PBEsol run on Nb2Ti2Si3Ge in Pmm2, #25 finished: cell volume V = 121.4 Å³, number of formula units Z = 1, volume per atom = 15.17 Å³
r2SCAN+rVV10 run on MgNi7C32O32 in R3 finished: unit-cell volume (hexagonal axes) = 3419 Å³, number of atoms in the cell = 216, volume per atom = 15.83 Å³
MACE-MPA-0+D3(BJ) (machine-learned potential) run on brucite (H2MgO2) finished: cell volume = 39.96 Å³, number of atoms in the cell = 5
HSE06 run on CsTlMgSnO4 in R3 finished: cell volume (hexagonal axes) = 458.4 Å³, number of formula units Z = 3
PBEsol run on AgZnCuY3 in I4/mmm, #139 finished: unit cell volume = 519.9 Å³, number of formula units Z = 4
PBEsol run on Pd3Ta in P6_3/mmc, #194 finished: unit cell volume (Z = 2) = 119.7 Å³, volume per atom = 14.96 Å³
r²SCAN run on Ba2MgCdGa6 in C222 finished: cell volume = 473.0 Å³, number of formula units Z = 2
r²SCAN run on Sc2CO in R-3m, #166 finished: unit cell volume (hexagonal axes, Z = 6) = 324.8 Å³
HSE06 run on AsTe in I4/mmm, #139 finished: unit cell volume (Z = 4) = 215.5 Å³, volume per atom = 26.94 Å³
MACE-MPA-0 (machine-learned potential) run on Cd2SnO4 in Pbam finished: unit cell volume = 184.8 Å³, number of formula units Z = 2
r2SCAN+rVV10 run on BeGe2P2 in I-4m2 finished: unit-cell volume = 367.4 Å³, number of formula units Z = 4
r2SCAN+rVV10 run on ordered Hf0.5Zr0.5Se5 in Amm2, #38 finished: unit cell volume = 627.9 Å³, number of atoms in the cell = 24
PET-OMat-S (machine-learned potential) run on Al3InP3As in Pmm2, #25 finished: unit cell volume = 182.3 Å³, number of formula units Z = 1
PBEsol run on VTi3O8 in Pm, #6 finished: volume of the unit cell = 195.7 Å³, number of formula units Z = 1, volume per atom = 16.31 Å³
PBE run on FeMnSr2O6 in P4/mmm, #123 finished: unit cell volume (10 atoms) = 114.2 Å³, volume per atom = 11.42 Å³
r²SCAN run on GaTa4C3 in P3m1, #156 finished: volume of the unit cell (8 atoms) = 101.5 Å³, volume per atom = 12.69 Å³
r²SCAN run on ScCrC2 in Pnma finished: unit cell volume (16 atoms) = 165.3 Å³
MACE-MPA-0 (machine-learned potential) run on AuFe4Zr in F-43m, #216 finished: volume of the unit cell = 340.9 Å³, number of atoms in the cell = 24, volume per atom = 14.20 Å³
PBEsol run on CaAg2Br4 in C2/m, #12 finished: unit cell volume = 403.6 Å³, number of formula units Z = 2, volume per atom = 28.83 Å³
r²SCAN run on CaSiGe in R3m, #160 finished: conventional cell volume (hexagonal axes) = 208.3 Å³, number of atoms in the cell = 9
PET-OMat-S (machine-learned potential) run on Zn5Ti in P2/m, #10 finished: unit cell volume (Z = 1) = 90.18 Å³, volume per atom = 15.03 Å³
SevenNet-0 (machine-learned potential) run on ordered Mg0.5Cd0.5Sn0.5Ge0.5O3 in R3, #146 finished: unit-cell volume (hexagonal axes, 30 atoms) = 341.5 Å³
PBEsol run on Al2B3N3P2 in I-4m2 finished: unit cell volume = 195.5 Å³, number of atoms in the cell = 20
r2SCAN+rVV10 run on PtRbCs3Te in Pmc2_1, #26 finished: volume of the conventional unit cell (12 atoms) = 517.9 Å³